DFT results

* NaLiCd3O4 (space group Cm): DFT-HSE06 avg. NN distance at the Na site (6 neighbors) 2.626 Å